Computed values

DFT-r2SCAN gives La8CoPd2 in C2/m an elastic stiffness C11 of 46.4 GPa, an elastic stiffness C12 of 15.9 GPa, an elastic stiffness C13 of 19.9 GPa, an elastic stiffness C22 of 63.6 GPa, an elastic stiffness C23 of 21.9 GPa and an elastic stiffness C33 of 42.4 GPa.
DFT-r2SCAN gives Zr2In3 in P4/m an elastic stiffness C16 of -4.5 GPa.
DFT-r2SCAN predicts that Sr2IrPdAl4 in Amm2 has an elastic stiffness C44 of 24.5 GPa, an elastic stiffness C55 of 28.6 GPa and an elastic stiffness C66 of 62.8 GPa.
DFT-r2SCAN gives MgV2Pd9 in P4/mmm an elastic stiffness C11 of 217 GPa, an elastic stiffness C12 of 149 GPa, an elastic stiffness C13 of 140 GPa, an elastic stiffness C33 of 214 GPa, an elastic stiffness C44 of 95.4 GPa and an elastic stiffness C66 of 106 GPa.
DFT-r2SCAN gives NiCu5Au4 in P4/mmm an elastic stiffness C11 of 198 GPa, an elastic stiffness C12 of 144 GPa, an elastic stiffness C13 of 156 GPa, an elastic stiffness C33 of 172 GPa, an elastic stiffness C44 of 73.0 GPa and an elastic stiffness C66 of 53.9 GPa.
r2SCAN+rVV10 gives C9H15N9OZn in Cc an elastic stiffness C44 of 6.1 GPa, an elastic stiffness C55 of 7.9 GPa, an elastic stiffness C66 of 7.3 GPa, an elastic stiffness C15 of 4.4 GPa, an elastic stiffness C25 of 4.6 GPa and an elastic stiffness C35 of 5.8 GPa.
DFT-r2SCAN gives Pd2AuIn2 in P4/mbm (remark: elastically unstable) an elastic stiffness C11 of 104 GPa, an elastic stiffness C12 of 175 GPa, an elastic stiffness C13 of 110 GPa, an elastic stiffness C33 of 119 GPa, an elastic stiffness C44 of 52.4 GPa and an elastic stiffness C66 of 35.2 GPa.
DFT-r2SCAN predicts that Ta5NbC6 in C2/m has an elastic stiffness C44 of 268 GPa, an elastic stiffness C55 of 261 GPa, an elastic stiffness C66 of 228 GPa, an elastic stiffness C15 of -51.9 GPa, an elastic stiffness C25 of 52.4 GPa and an elastic stiffness C35 of 0.9 GPa.